DFT results

At the r2SCAN+rVV10 level, wurtzite indium phosphide (P63mc) shows a unit cell volume (4 atoms) of 102.0 Å³.

At the TM level, Hf4RhZn (P4/mmm) shows a unit cell volume of 112.1 Å³ and a number of formula units Z of 1.

According to SevenNet-l3i5 (machine-learned potential), CdSnN2 (P3m1) has a unit cell volume of 65.78 Å³ and a number of atoms in the cell of 4.

According to PET-MAD-S 1.6 (machine-learned potential), Sn2Y2Cu2As3P (Cm) has a unit cell volume of 456.5 Å³, a number of formula units Z of 2 and a volume per atom of 22.83 Å³.

According to MACE-MPA-0 (machine-learned potential), RuAl2 (P4/mmm) has a unit cell volume (3 atoms) of 50.34 Å³.

According to WC, Rb2SiCl6 (Fm-3m) has a unit cell volume (Z = 4) of 943.2 Å³.

At the r2SCAN level, Ti2TaRu5B2 (P4/mbm) shows a unit cell volume (20 atoms) of 260.2 Å³.

According to OFR2, Hf2TaSi2 (P4/mbm) has a unit cell volume (10 atoms) of 168.5 Å³.

According to r2SCAN, CaPtCuGa2 (P4/nmm) has a unit cell volume of 182.6 Å³ and a number of formula units Z of 2.

According to MACE-MPA-0 (machine-learned potential), RuCo (R-3m) (remark: not the ground state) has a unit cell volume (hexagonal axes, Z = 3) of 75.52 Å³.

At the PBE level, CaCu3Sn4O12 (Im-3) shows a unit cell volume of 469.8 Å³ and a number of atoms in the cell of 40.

At the r2SCAN level, BeSi2C3 (P63/mmc) shows a unit cell volume of 110.5 Å³ and a number of atoms in the cell of 12.